Computed values

Pn-3m Cu2O(110) on Fddd Sc2Se3(001) | r2SCAN+rVV10 | work of separation 1.31 J/m² | shortest distance across 2.03 Å | interface dipole -0.32 eV
P-4m2 InGaAs2(100) [zincblende (110)] on top of P-4m2 InGaP2(100) [zincblende (110)] | r2SCAN+rVV10 | work of separation 1.76 J/m² | shortest distance across 2.36 Å | interface dipole -0.10 eV
Cmcm MgTi2O5(110) on 4H SiC(11-20) | r2SCAN+rVV10 | work of separation 2.25 J/m² | shortest distance across 1.70 Å | interface dipole -1.42 eV
Cu3Au(111) on top of N-terminated Ta2N(11−21) | r2SCAN+rVV10 | work of separation 2.03 J/m² | work of adhesion (at most twice the metal's surface energy) 2.03 J/m² | contact angle 75.7 degrees | spacing 1.50 Å
Fm-3m Au(111) on top of F-43m TaRuSb(110) | r2SCAN+rVV10 (remark: this method failed a lab check: work of separation) | work of separation 2.73 J/m²
Zr(0001) on top of CoSi(001) | r2SCAN+rVV10 (remark: this method failed its lab check) | work of separation 4.11 J/m² | work of adhesion (at most twice the metal's surface energy) 3.90 J/m² | contact angle 0 degrees
P6/mmm NbAu2(10-10) on Cmcm MgTi2O5(001) | r2SCAN+rVV10 (remark: this method failed a lab check: work of separation) | work of separation 2.60 J/m²
Fm-3m LiF(100) on top of Pnma YCuS2(100) | r2SCAN+rVV10 | work of separation 0.352 J/m² | shortest distance across 2.24 Å | interface dipole -1.69 eV
I41/amd SrCu2O2(100) on top of P-3m1 HfS2(0001) | r2SCAN+rVV10 | work of separation 0.72 J/m² | shortest distance across 2.19 Å | interface dipole -1.40 eV
Pbam Bi2Al4O9(001) on C2/c Bi2Se3O10(100) | r2SCAN+rVV10 | work of separation 0.59 J/m² | shortest distance across 1.83 Å | interface dipole -2.45 eV
I-42d SiO2(100) on top of Pnma P2O5(100) | r2SCAN+rVV10 | work of separation 0.657 J/m² | shortest distance across 1.66 Å | interface dipole -2.74 eV
Pmmn Ag3Sn(001) on I4/mmm TaNi2(001) | r2SCAN+rVV10 | work of separation 3.14 J/m² | shortest distance across 2.56 Å | contact potential -0.833 eV
Pm-3m LaMg(100) on Fm-3m Cu(100) | r2SCAN+rVV10 | work of separation 2.31 J/m² | shortest distance across 2.78 Å | contact potential -2.08 eV
R-3c GaF3(01-12) on top of P2/c ScTaO4(010) | r2SCAN+rVV10 | work of separation 1.26 J/m² | shortest distance across 1.94 Å | interface dipole 2.66 eV
I4/mmm TaNi2(110) on top of I41/a SrZnF4(001) | r2SCAN+rVV10 (remark: this method failed a lab check: work of separation) | work of separation 1.63 J/m²
I4/mmm K2MgH4(001) on top of P21/c La2Si2O7(001) | r2SCAN+rVV10 | work of separation 0.67 J/m² | shortest distance across 2.57 Å | interface dipole -1.26 eV